Calculated properties

1. C22H28N2NiO10 (space group P-1): r²SCAN+rVV10 site moments (N) 0.04 μB, site moments (Ni) 1.65 μB
2. CaCoC2 (space group Cc): r²SCAN site moments (Co) 1.03 μB
3. PuAg₆F₁₂ (space group R3̄, #148): r²SCAN site moments (Ag) -0.22 μB, site moments (Pu) 3.48 μB
4. Sc8RuGa2 (space group C2/m): r²SCAN site moments (Ru) -0.04 μB, site moments (Ga) -0.07 μB
5. K3LiAuO4 (space group C2/c): r²SCAN site moments (Au) 0.17 μB
6. Cu₃Na₄KCl₁₂ (space group Im3̄, #204): r²SCAN site moments (Cu) 0.40 μB, site moments (Cl) 0.05 μB
7. PuCuRbS₃ (space group Cmcm, #63): r²SCAN+rVV10 site moments (Cu) -0.11 μB, site moments (Pu) 4.10 μB
8. Al₄Co₅Mn (space group P4/mmm, #123): r²SCAN site moments (Mn) 3.17 μB